Calculated properties

At the r2SCAN meta-GGA level, gadolinium manganese boride (GdMnB2) (space group Pnma, #62) shows a unit cell volume (Z = 4) of 201.0 Å³ and a volume per atom of 12.56 Å³.
According to r2SCAN+rVV10, C24H22Cl2CoN6O2 (space group P-1, #2) has a volume of the unit cell of 575.1 Å³ and a number of formula units Z of 1.
At the r2SCAN+U level, rubidium vanadium chloride (Rb2VCl4) (space group I4/mmm, #139) shows a unit cell volume (14 atoms) of 404.9 Å³.
At the PET-MAD-S 1.6 (machine-learned potential) level, K6PbGeSe6 (space group Cm) shows a unit cell volume of 943.5 Å³ and a number of formula units Z of 2.
According to PET-OMat-S (machine-learned potential), Cu4Ni2SiGeO10 (space group Cm, #8) has a conventional cell volume of 427.3 Å³ and a number of formula units Z of 2.
According to DFT (PBEsol), yttrium scandium aluminum nitride (YSc3AlN5) (space group Cm, #8) has a cell volume of 226.6 Å³ and a number of atoms in the cell of 20.
According to DFT (PBEsol), sodium scandium selenide (NaScSe2) (space group R-3m, #166) has a unit cell volume (hexagonal axes) of 269.1 Å³ and a number of formula units Z of 3.
According to DFT (PBE), hcp titanium has a unit cell volume (2 atoms) of 34.93 Å³ and a volume per atom of 17.46 Å³.
According to DFT-LDA, InGa3Te2S2 (space group P3m1, #156) has a unit cell volume of 203.9 Å³ and a number of atoms in the cell of 8.
According to DFT (PBEsol), Li2TeF6 (space group P-31m, #162) has a volume of the conventional unit cell (Z = 1) of 104.1 Å³ and a volume per atom of 11.57 Å³.
According to AM05, calcium nickel silver silicide (CaNiAgSi2) (space group F222, #22) has a cell volume (Z = 4) of 333.3 Å³.
At the DFT (PBE) level, B2 ZrRu (space group Pm-3m) shows a unit cell volume of 34.96 Å³ and a number of formula units Z of 1.
According to r2SCAN meta-GGA, hexagonal yttrium oxysulfide has a volume of the unit cell of 82.20 Å³ and a number of atoms in the cell of 5.
At the PET-MAD-S 1.6 (machine-learned potential) level, Cu2HgGeSe2Te2 (space group Fmm2, #42) shows a unit-cell volume (Z = 4) of 831.4 Å³.
At the DFT (PBEsol) level, Ag5AuIn2 intermetallic (space group C222, #21) shows a volume of the unit cell of 283.7 Å³, a number of atoms in the cell of 16 and a volume per atom of 17.73 Å³.
At the HSE06 hybrid DFT level, Ru3ZnSiGe (space group I4/mmm) shows a unit cell volume (Z = 4) of 312.6 Å³.